Calculated properties

With HSE06, we obtain for Cu2Ni3Sn2 intermetallic [R-3m] (fixed Au2Ni3Sn2 cell) a density of states within about 0.2 eV of the Fermi level of 0.384 states/eV per atom.

With HSEsol, we obtain for Zr2PdAu3Al2 intermetallic [P3m1] a density of states within about 0.2 eV of the Fermi level of 0.340 states/eV per atom.

With HSE06, we obtain for AgZnSn [F-43m] a density of states within about 0.2 eV of the Fermi level of 0.309 states/eV per atom, a mean Fermi velocity of 13.05 10⁵ m/s, a shear modulus (Hill average) of 10.75 GPa, a Young's modulus (Hill average) of 30.42 GPa, an elastic constant C11 of 66.29 GPa and an elastic constant C12 of 56.64 GPa.

With HISS, we obtain for GdAg2In [Fm-3m] a density of states within about 0.2 eV of the Fermi level of 0.257 states/eV per atom, a spin polarisation near the Fermi level of -13.98 % and a largest spin moment on one atom of 7.116 μB.